PbY₃C (Pm3̄m, #221) | r2SCAN meta-GGA | bulk elastic modulus: 83 GPa
Rh₃BaB₂ (P6/mmm, #191) | r2SCAN meta-GGA | bulk elastic modulus: 187 GPa
CrHfP (P6̄2m, #189) | r2SCAN meta-GGA | bulk elastic modulus: 166 GPa
Ir₂RhMo (Ama2, #40) | r2SCAN meta-GGA | bulk elastic modulus: 343 GPa
ScMo2Al4 (I4/mmm) | r2SCAN meta-GGA | bulk elastic modulus: 146 GPa
Ru₄FeZr₅ (P4/mmm, #123) | r2SCAN meta-GGA | bulk elastic modulus: 179 GPa
Au₃Pd₄ (Immm, #71) | r2SCAN meta-GGA | bulk elastic modulus: 172 GPa
SrCa3Ir2Ag2N2 (Fmmm) | HSE12s | bulk elastic modulus: 80 GPa
IrBaSi₃ (I4mm, #107) | r2SCAN meta-GGA | bulk elastic modulus: 105 GPa
VFeRhZn (F-43m) | r2SCAN meta-GGA | bulk elastic modulus: 177 GPa
SnPtPdRh (Pmmm, #47) | r2SCAN meta-GGA | bulk elastic modulus: 203 GPa
Tc₆Cu₄Sr₇O₂₁ (P2/c, #13) | r²SCAN+U | bulk elastic modulus: 147 GPa
GaScSi (C2/m, #12) | r2SCAN meta-GGA | bulk elastic modulus: 97 GPa
Co₂FeB (Pnma, #62) | r2SCAN meta-GGA | bulk elastic modulus: 233 GPa
Al₂CuTi₃C (Fd3̄m, #227) | r2SCAN meta-GGA | bulk elastic modulus: 158 GPa
SnPt₉Mg₂ (P4/mmm, #123) | r2SCAN meta-GGA | bulk elastic modulus: 212 GPa
Zn4B6O12Te (I-43m) | r2SCAN meta-GGA | bulk elastic modulus: 190 GPa
CdMg₄Te₅ (P3m1, #156) | r²SCAN+rVV10 | bulk elastic modulus: 39 GPa
HfSc₃O (Cm, #8) | DFT (PBEsol) | bulk elastic modulus: 94 GPa
AlGaFe (P4/nmm, #129) | r2SCAN meta-GGA | bulk elastic modulus: 122 GPa
V2MnNi (Fm-3m) | r2SCAN meta-GGA | bulk elastic modulus: 125 GPa
AlHfAu₂ (Fm3̄m, #225) | r2SCAN meta-GGA | bulk elastic modulus: 158 GPa
NbSi₂₃O₄₈ (P1, #1) | r2SCAN meta-GGA | bulk elastic modulus: 38 GPa
IrRuB₂ (P6̄m2, #187) | r2SCAN meta-GGA | bulk elastic modulus: 327 GPa